ordered Cd0.5Zn0.5S (space group Pmc2_1), (100)-oriented surface, outermost layer ZnS, subsurface CdS, from the bulk band edges / HSE / surface electron affinity: 4.21 eV